First-principles data

monoclinic Ba4AsSeI2 (space group P2/m)
functional: r2SCAN+rVV10
convex hull distance ΔE_hull: 0.0 meV per atom
cohesive energy (E_coh): 4.10 eV atom⁻¹
density of states at the Fermi level: 0.32 per eV per atom
bare electronic specific heat coefficient γ: 6.00 mJ/(mol K²)
mass density: 5.01 g/cm³
spin-orbit-corrected formation energy per atom: -1.894 eV atom⁻¹

monoclinic Sc2FeGeSi (space group C2/m)
functional: r²SCAN
convex hull distance ΔE_hull: 79 meV per atom
cohesive energy (E_coh): 4.92 eV atom⁻¹
density of states at the Fermi level: 0.35 per eV per atom
bare electronic specific heat coefficient γ: 4.20 mJ/(mol K²)
mass density: 4.79 g/cm³

Ta2Nb4Si3C3 (space group C2/c)
functional: r²SCAN
convex hull distance ΔE_hull: 83 meV per atom
cohesive energy (E_coh): 7.14 eV atom⁻¹
density of states at the Fermi level: 0.29 per eV per atom
bare electronic specific heat coefficient γ: 8.3 mJ/(mol K²)
mass density: 8.53 g/cm³
spin-orbit-corrected formation energy per atom: -0.599 eV atom⁻¹

tetragonal Sr2MgIn12 (space group P4/nbm)
functional: r²SCAN
convex hull distance ΔE_hull: 19 meV per atom
cohesive energy (E_coh): 2.55 eV atom⁻¹
density of states at the Fermi level: 0.21 per eV per atom
bare electronic specific heat coefficient γ: 7.5 mJ/(mol K²)
mass density: 6.17 g/cm³

tetragonal NbMoRh6 (space group P4/mmm)
functional: r²SCAN
convex hull distance ΔE_hull: 30 meV per atom
cohesive energy (E_coh): 5.98 eV atom⁻¹
density of states at the Fermi level: 0.59 per eV per atom
bare electronic specific heat coefficient γ: 11.12 mJ/(mol K²)
mass density: 11.75 g/cm³

tetragonal ordered Mg0.5Zn0.5Zr2 (space group P4/mmm)
functional: r²SCAN
convex hull distance ΔE_hull: 24 meV per atom
cohesive energy (E_coh): 4.42 eV atom⁻¹
density of states at the Fermi level: 0.98 per eV per atom
bare electronic specific heat coefficient γ: 6.93 mJ/(mol K²)
mass density: 5.76 g/cm³

trigonal Sr3LaAl8 (space group P3m1)
functional: r²SCAN
convex hull distance ΔE_hull: 40 meV per atom
cohesive energy (E_coh): 3.49 eV atom⁻¹
density of states at the Fermi level: 0.50 per eV per atom
bare electronic specific heat coefficient γ: 14.0 mJ/(mol K²)
mass density: 3.66 g/cm³

tetragonal Hf2RhZn (space group P4/mmm)
functional: r²SCAN
convex hull distance ΔE_hull: 65 meV per atom
cohesive energy (E_coh): 5.44 eV atom⁻¹
density of states at the Fermi level: 0.59 per eV per atom
bare electronic specific heat coefficient γ: 5.60 mJ/(mol K²)
mass density: 12.46 g/cm³
spin-orbit-corrected formation energy per atom: -0.535 eV atom⁻¹

tetragonal Zr2AuZn (space group I4/mmm)
functional: r²SCAN
convex hull distance ΔE_hull: 64 meV per atom
cohesive energy (E_coh): 4.47 eV atom⁻¹
density of states at the Fermi level: 0.72 per eV per atom
bare electronic specific heat coefficient γ: 6.76 mJ/(mol K²)
mass density: 9.71 g/cm³
spin-orbit-corrected formation energy per atom: -0.422 eV atom⁻¹

YPd5Ag2 (space group I4/mmm)
functional: r²SCAN
convex hull distance ΔE_hull: 8 meV per atom
cohesive energy (E_coh): 4.27 eV atom⁻¹
density of states at the Fermi level: 0.33 per eV per atom
bare electronic specific heat coefficient γ: 6.24 mJ/(mol K²)
mass density: 10.43 g/cm³

tetragonal LaFeCoB2 (space group I-4m2)
functional: r²SCAN
convex hull distance ΔE_hull: 67 meV per atom
cohesive energy (E_coh): 5.47 eV atom⁻¹
density of states at the Fermi level: 0.31 per eV per atom
bare electronic specific heat coefficient γ: 3.65 mJ/(mol K²)
mass density: 6.83 g/cm³

orthorhombic Mg2ZnGa5 (space group Pbam)
functional: r²SCAN
convex hull distance ΔE_hull: 78 meV per atom
cohesive energy (E_coh): 2.43 eV atom⁻¹
density of states at the Fermi level: 0.32 per eV per atom
bare electronic specific heat coefficient γ: 6.16 mJ/(mol K²)
mass density: 5.55 g/cm³